compound	space group	system	method	remark	result
hafnium trisulfide	P21/m, #11	+3% uniaxial deformation along [100], cell otherwise fixed	rev-vdW-DF2	-	energy relative to the unstrained cell 5.666 meV/atom; uniaxial stress, positive in tension 2.987 GPa
Rb2S(111) [Fm-3m]/K2Se(111) [Fm-3m] junction	-	-	r²SCAN+rVV10	-	work of separation 0.451 J/m²; shortest distance across 3.25 Å; interface dipole -0.631 eV
C16H13Br2NO	P21/m, #11	-	r²SCAN+rVV10	-	mean Bader charge (C) 0.10 e; mean Bader charge (H) 0.09 e; mean Bader charge (O) -1.21 e; mean Bader charge (N) -1.29 e; mean Bader charge (Br) -0.08 e
IrMn intermetallic	P4/mmm, #123	-	r2SCAN meta-GGA	-	density of states within about 0.4 eV of the Fermi level 1.105 states/eV per atom; shear modulus (Hill average) 115.2 GPa; Young's modulus (Hill average) 282.9 GPa; largest spin moment on one atom 3.454 μB; Poisson's ratio (Hill average) 0.227; longitudinal speed of sound in a polycrystal 4.665 km/s
melt-quenched amorphous 44.8ZrO2-40.2HfO2-14.9Al2O3 (mol%)	-	-	r²SCAN+rVV10	a learned potential made the glass	density 6.555 g/cm³; Young's modulus 147.267 GPa; mean coordination of the cations 6.043; mean bond length 2.058 Å; formation energy -3.576 eV/atom
monoclinic gallium oxide	-	aluminum–iron complex (AlGa–FeGa)	HSE06 hybrid DFT	shallow levels aren't counted	highest stable charge 1 e; lowest stable charge -1 e
Mg4In2N (magnesium indium nitride)	I41/amd, #141	-	r2SCAN meta-GGA	-	plasma energy 3.8 eV; root mean square Fermi speed 0.84 ×10⁶ m/s; coupling weighted logarithmic mean phonon energy 18 meV; coupling weighted root mean square phonon energy 26 meV; lambda times mean square phonon energy 110 meV²; phonon energy below which half of lambda lies 18 meV
IrSbTe	P213, #198	n-type conduction	HSE06 + SOC	-	Seebeck coefficient at 300 K (doping 1e+18 per cm³) -468 μV/K; Seebeck coefficient at 300 K (doping 1e+19 per cm³) -274 μV/K; Seebeck coefficient at 300 K (doping 1e+20 per cm³) -111 μV/K; Seebeck coefficient at 300 K (doping 1e+21 per cm³) -45 μV/K
LaY2Pt2 intermetallic	P4/mbm, #127	-	r2SCAN meta-GGA	-	colour CIELAB (L*) 79; colour CIELAB (a*) 3; colour CIELAB (b*) 8; colour CIELAB (C*) 9
NaNpSe2	R-3m	-	r²SCAN+rVV10	-	site moments (Np) 3.75 μB; site moments (Se) -0.04 μB
Cr2Mn3Al	P4/mmm	at 7.5 GPa	r2SCAN meta-GGA	-	lattice constant a 2.782 Å; lattice constant c 8.437 Å; density 7.523 g/cm³; mean distance to the nearest neighbour 2.375 Å; shortest distance from Cr to its first shell of neighbours 2.330 Å; longest distance from Cr to its first shell of neighbours 2.429 Å
La2FePdO6 (lanthanum iron palladium oxide)	C2/m, #12	-	r²SCAN+U shifted to the HSE06 gap	-	refractive index at 589 nm (along b) 2.80; refractive index at 589 nm (at 9° from c) 2.86; refractive index at 589 nm (nearly perpendicular to the bc plane) 3.15
NiGeTeO6	P-31c	-	r²SCAN+U	-	highest phonon frequency 745 cm-1; mean phonon frequency 420 cm-1; Debye temperature of the mean phonon frequency 805 K; widest phonon gap 23 cm-1; zero point energy 78.1 meV/atom; isochoric specific heat at 298 K 0.445 J/(g K)
InN(11-20) [P63mc]/GaAs(110) [F-43m] junction	-	-	r²SCAN+rVV10	-	work of separation 1.09 J/m²; shortest distance across 1.93 Å; interface dipole -0.167 eV
Rb3Pb2NpSe6 (rubidium lead neptunium selenide)	C2/m, #12	-	r²SCAN+rVV10	-	magnetic moment 0.18 μB/atom
AgZnInTe3	Cm	-	r2SCAN meta-GGA	-	shear modulus 17 GPa; Young's modulus 45 GPa
tetradymite (Bi2Te2S)	-	n-type conduction	HSE06 + SOC	-	Seebeck coefficient at 900 K (doping 1e+19 per cm³) -132 μV/K; Seebeck coefficient at 900 K (doping 1e+20 per cm³) -104 μV/K
Fe3Pd3Mn2 intermetallic	Pmmm, #47	biaxially strained by -0.8% in the (001) plane	r2SCAN meta-GGA	not the ground state	longest distance from Fe to its first shell of neighbours 2.858 Å; strain normal to the (001) plane 0.942 %
Na2Li3CuO4	C2/m	-	r2SCAN meta-GGA	-	nearest neighbours (Cu–O) 1.85 Å; nearest neighbours (Li–O) 1.95 Å; nearest neighbours (Na–O) 2.28 Å
orthorhombic CaZrO3	Pnma	O vacancy, site 4c at 0.46 0.25 0.61	r²SCAN with HSE06 band edges	further charges may be stable	emission width at 300 K (hole capture at charge +1) 0.66 eV
MgHf4InN2	P-6m2	-	r2SCAN meta-GGA	-	wavelength (dip in reflectance) 570 nm; reflectance (dip in reflectance) 46 %
Ba5AgAu	P21/m	-	r2SCAN meta-GGA	-	magnetisation 0.012 T; spin polarisation at Fermi level -3 %
Ru3W on SiO2	-	-	r²SCAN with HSE06 band edges	a learned potential made the glass; doubtful	hole barrier 5.017 eV
lanthanum iron borate	R32, #155	temperature: 300 K	r²SCAN+U	-	median free path (heat carriers) 11 nm; median speed (heat carriers) 2.8 km/s; median lifetime (heat carriers) 3.8 ps